Task: estimate the r²SCAN result for triclinic Ag3Zn2Al2 (P-1, no. 2).
Answer: compression modulus 99 GPa

Q: What does r2SCAN+rVV10 give for tetragonal SrTiN2 (P4/nmm, no. 129)?
A: The compression modulus is 134 GPa.

Task: estimate the r²SCAN result for Sc8As4S3 (C2/m).
Answer: compression modulus 88 GPa

Q: What does r²SCAN give for Sr7Pt3 (Pnma)?
A: The compression modulus is 30 GPa.

Task: estimate the r²SCAN result for monoclinic Mg3MoN4 (C2, no. 5).
Answer: compression modulus 149 GPa

Task: estimate the r2SCAN+U result for orthorhombic CaCu2AuTc4O12 (Immm, no. 71).
Answer: compression modulus 223 GPa

Q: What does r²SCAN give for monoclinic LaRuO4F (C2/m, no. 12)?
A: The compression modulus is 49 GPa.

Q: What does r2SCAN+rVV10 give for triclinic C10H14MnN8O2 (P-1, no. 2)?
A: The compression modulus is 15 GPa.